According to r2SCAN+SOC, Nb₂Ge (P6̄2m, hexagonal) has a calculated band gap of 0.00 eV. Experimentally, Nb2Ge (phase not stated) has a band gap of 0 eV (a metal, no gap).
At the HSE06 hybrid DFT level, NiAlCrO₄ (P4₁22, tetragonal) shows a calculated band gap of 4.95 eV.
At the HSE06 hybrid DFT level, Ti₃SBr₄Cl₃ (P3, trigonal) shows a calculated band gap of 2.38 eV.
According to HSE06 hybrid DFT, CaCuAs (P6̄2m, hexagonal) has a calculated band gap of 0.25 eV.
At the HSE06 hybrid DFT level, a configurationally random alloy of GdV₀.₂₅Ti₀.₇₅O₃ (Pnma, orthorhombic) shows a calculated band gap of 1.18 eV.
According to HSE06 hybrid DFT, Ba₂NpTiS₆ (Fm3̄m, cubic) has a calculated band gap of 1.12 eV.
At the r2SCAN+rVV10 level, C₄H₆Cl₄N₂Zr (P2₁/c, monoclinic) shows a calculated band gap of 4.01 eV.
According to r2SCAN+rVV10, Na₃ErCl₆ (P2₁/c, monoclinic) (remark: 4f levels left out) has a calculated band gap of 6.01 eV.